DFT results

crystal  space group  method  bulk modulus [GPa]
AuAlS2  P63/mmc  DFT-PBEsol  86
ordered Ba0.5Sr1.5Si  Pmn2_1, no. 31  r2SCAN+rVV10  31
PrGaTe2  P2_1/m, no. 11  DFT-r2SCAN  49
Y2ZnFe3  R-3m, no. 166  DFT-PBEsol  107
GdLuO3  C2  DFT-r2SCAN  153
SrNi2In  Pmma  DFT-r2SCAN  58
Sr2PdPtH8  C2/m, no. 12  MACE-MPA-0 (machine-learned potential)  39
Hf3Rh  P4/mmm, no. 123  DFT-r2SCAN  136